Computed values

Cu2Ga2SSe3 [No. 5] by HSE06 -> unit cell volume (16 atoms) 341.0 Å³
VMoO5 [P4/n] by r2SCAN+U+rVV10 -> volume of the unit cell (14 atoms) 176.1 Å³, volume per atom 12.58 Å³